{"compound": "Hf2Zr3NbN6", "space_group": "P-6m2", "method": "PET-OMAD-S (machine-learned potential)", "min. optical phonon freq. at Γ (imag. as negative) [cm⁻¹]": 66.73}
{"compound": "Tl2InGaSe4", "space_group": "No. 82", "method": "r2SCAN shifted to the HSE06 gap+SOC", "RI (long-wavelength limit)": 2.83, "ε_inf": 8.01, "refractive index at 589 nm": 3.29, "static electronic birefringence": 0.418, "Δn at 589 nm": 0.596, "direct-transition absorption onset at α = 1 × 10⁴ cm⁻¹ [eV]": 2.35}
{"compound": "PdRh3Ni4As2P2", "space_group": "No. 107", "method": "PBEsol", "density [g/cm3]": 9.563, "mean NN distance [angstrom]": 2.285, "unit cell dimension a [angstrom]": 4.996, "c-axis lattice parameter [angstrom]": 11.99, "average Rh nearest-neighbor distance [angstrom]": 2.281, "average Pd nearest-neighbor distance [angstrom]": 2.375}
{"compound": "CoMnGaCrN4", "space_group": "No. 129", "method": "r²SCAN", "density [g/cm3]": 6.87, "E_hull (compound itself excluded from the hull) [meV/atom]": 215, "cohesive energy E_c [eV/atom]": 4.49, "total DOS at the Fermi energy [per eV per atom]": 0.15}
{"compound": "Sc4RhCu2Ga", "space_group": "No. 166", "method": "vdW-DF3-opt2", "remark": "doubtful: it includes the strain energy of another functional's geometry", "formation energy from the elements [eV/atom]": -0.60}
{"compound": "Sr3Ga2P4", "space_group": "No. 15", "system": "point defect Ga_{P}, Wyck. 8f, x/a = 0.12, y/b = 0.32, z/c = 0.02", "method": "r2SCAN with HSE06 band edges", "E(1-/2-) - E_VBM [eV]": 1.44, "E_CBM - E(1-/2-) [eV]": 0.33}
{"compound": "GdLuO3", "space_group": "R-3", "method": "PBEsol, at the ground state's structure", "estimated energy separation from the Ce³⁺ 5d state to the conduction band minimum [eV]": 0.25}
{"compound": "InAl3As4", "space_group": "No. 156", "system": "(11-20) facet, 8.2-Å-thick slab", "method": "LDA", "VBM depth below vacuum [eV]": 5.47}
{"compound": "ScMn6Si6", "space_group": "P6/mmm", "method": "r²SCAN", "volume per atom [Å³/atom]": 13.0}
{"compound": "ZnInPS", "space_group": "No. 160", "method": "r2SCAN+SOC", "intrinsic S at T = 600 K (DOS scattering model) [μV K⁻¹]": -1003, "intrinsic S at T = 900 K (DOS scattering model) [μV K⁻¹]": -676}
{"compound": "Y4ZnInO", "space_group": "No. 63", "method": "r²SCAN", "absolute value of eQV_zz/h at the indium nucleus [MHz]": 17.1, "highest zero-field quadrupole resonance frequency of the In nuclei [MHz]": 2.65, "O-site V_zz [×10²¹ V/m²]": 3.98, "EFG asymmetry (O)": 0.01, "absolute value of eQV_zz/h at the oxygen nucleus [MHz]": 2.46, "highest zero-field quadrupole resonance frequency of the O nuclei [MHz]": 0.739}
{"compound": "La2FeC2", "space_group": "No. 12", "method": "r²SCAN", "formation energy from the elements [eV/atom]": -0.17}